Simulation summary

compound, symmetry, functional, result
MoP₂, No. 36, r2SCAN+rVV10, calculated density 5.96 g/cm^3; energy above the convex hull of competing phases -30 meV/atom; cohesive energy (E_coh) 4.94 eV atom⁻¹; electronic density of states at the Fermi level N(EF) 0.17 per eV per atom
Ba2Pd3AuBi4, P-4m2, r2SCAN+rVV10, Ba-site Vzz -1.02 ×10²¹ V/m²; ηQ(Ba) 0.58; unsigned quadrupole coupling constant (QCC) of Ba 5.84 MHz; highest ν_NQR(Ba) 3.08 MHz
Sc₄Pt₂Zn₃, No. 164, r2SCAN, CIELAB lightness L* 78; a* value 5; CIELAB b* 15; colour coordinate C* (CIELAB) 16
IrGe2, Pnnm, r2SCAN, elastic tensor component C11 293 GPa; elastic tensor component C12 147 GPa; elastic tensor component C13 88.8 GPa; elastic tensor component C22 234 GPa; elastic tensor component C23 72.3 GPa; elastic tensor component C33 247 GPa